Calculated properties

Hf₂GaAl₆ (C2/m, #12) by r2SCAN => convex hull distance ΔE_hull 109 meV per atom, cohesive energy 4.41 eV/atom, total DOS at the Fermi energy 0.28 per eV per atom, bare linear specific-heat coefficient γb 6.03 mJ/(mol K²), D_calc 6.32 g/cc, SOC-corrected formation energy -0.287 eV/atom
CaMgCu₂ (Pnma, #62) by r2SCAN => convex hull distance ΔE_hull 52 meV per atom, cohesive energy 2.97 eV/atom, total DOS at the Fermi energy 0.39 per eV per atom, bare linear specific-heat coefficient γb 3.72 mJ/(mol K²), D_calc 4.13 g/cc
Y₄PBr₆ (Pbam, #55) by r2SCAN+rVV10 => convex hull distance ΔE_hull 2 meV per atom, cohesive energy 4.69 eV/atom, total DOS at the Fermi energy 0.18 per eV per atom, bare linear specific-heat coefficient γb 4.5 mJ/(mol K²), D_calc 4.07 g/cc
CsTc(PO₄)₂ (R3̄, #148) by r2SCAN => convex hull distance ΔE_hull 25 meV per atom, cohesive energy 5.19 eV/atom, total DOS at the Fermi energy 0.17 per eV per atom, bare linear specific-heat coefficient γb 4.8 mJ/(mol K²), D_calc 3.71 g/cc
ZrBe2 (P6/mmm) by r2SCAN => convex hull distance ΔE_hull 23 meV per atom, cohesive energy 4.62 eV/atom, total DOS at the Fermi energy 0.56 per eV per atom, bare linear specific-heat coefficient γb 3.96 mJ/(mol K²), D_calc 4.43 g/cc; vs experiment: density = 4.429 g/cm³ (X-ray density)
Mg₄Rh₂AlSi (P6̄m2, #187) by r2SCAN => convex hull distance ΔE_hull 46 meV per atom, cohesive energy 3.79 eV/atom, total DOS at the Fermi energy 0.34 per eV per atom, bare linear specific-heat coefficient γb 6.48 mJ/(mol K²), D_calc 4.33 g/cc
Ba₂LaYS₄ (P2/m, #10) by r2SCAN+rVV10 => convex hull distance ΔE_hull 29 meV per atom, cohesive energy 5.56 eV/atom, total DOS at the Fermi energy 0.37 per eV per atom, bare linear specific-heat coefficient γb 7.04 mJ/(mol K²), D_calc 4.85 g/cc
Ta₂TeSe₂ (C2/m, #12) by r2SCAN+rVV10 => convex hull distance ΔE_hull 41 meV per atom, cohesive energy 5.60 eV/atom, total DOS at the Fermi energy 0.39 per eV per atom, bare linear specific-heat coefficient γb 4.60 mJ/(mol K²), D_calc 9.19 g/cc, SOC-corrected formation energy -0.690 eV/atom
Hf₃FeZn₂ (Cmmm, #65) by r2SCAN => convex hull distance ΔE_hull 31 meV per atom, cohesive energy 4.66 eV/atom, total DOS at the Fermi energy 0.53 per eV per atom, bare linear specific-heat coefficient γb 7.56 mJ/(mol K²), D_calc 11.64 g/cc, SOC-corrected formation energy -0.210 eV/atom
WNi₆Pt₅ (Immm, #71) by r2SCAN => convex hull distance ΔE_hull 48 meV per atom, cohesive energy 5.48 eV/atom, total DOS at the Fermi energy 0.88 per eV per atom, bare linear specific-heat coefficient γb 24.7 mJ/(mol K²), D_calc 16.13 g/cc, SOC-corrected formation energy -0.117 eV/atom
ScNiAs (Pnma, #62) by r2SCAN => convex hull distance ΔE_hull 0.0 meV per atom, cohesive energy 4.94 eV/atom, total DOS at the Fermi energy 0.05 per eV per atom, bare linear specific-heat coefficient γb 0.36 mJ/(mol K²), D_calc 6.52 g/cc
PtGeTe₄ (C2/m, #12) by r2SCAN+rVV10 => convex hull distance ΔE_hull 53 meV per atom, cohesive energy 3.57 eV/atom, total DOS at the Fermi energy 0.35 per eV per atom, bare linear specific-heat coefficient γb 4.92 mJ/(mol K²), D_calc 8.26 g/cc, SOC-corrected formation energy -0.191 eV/atom
BaSrCu₄Si₂ (P6̄m2, #187) by r2SCAN => convex hull distance ΔE_hull 6 meV per atom, cohesive energy 3.90 eV/atom, total DOS at the Fermi energy 0.42 per eV per atom, bare linear specific-heat coefficient γb 7.92 mJ/(mol K²), D_calc 5.45 g/cc
Y2Ni4Ge3P (P4mm) by r2SCAN => convex hull distance ΔE_hull 4 meV per atom, cohesive energy 5.00 eV/atom, total DOS at the Fermi energy 0.53 per eV per atom, bare linear specific-heat coefficient γb 12.5 mJ/(mol K²), D_calc 7.14 g/cc
Zr₃C₂Bi (P6₃/mmc, #194) by r2SCAN => convex hull distance ΔE_hull 0.0 meV per atom, cohesive energy 6.62 eV/atom, total DOS at the Fermi energy 0.32 per eV per atom, bare linear specific-heat coefficient γb 4.50 mJ/(mol K²), D_calc 8.33 g/cc, SOC-corrected formation energy -0.847 eV/atom
MgAg₃ (I4/mmm, #139) by r2SCAN => convex hull distance ΔE_hull 0.0 meV per atom, cohesive energy 2.71 eV/atom, total DOS at the Fermi energy 0.27 per eV per atom, bare linear specific-heat coefficient γb 2.56 mJ/(mol K²), D_calc 8.28 g/cc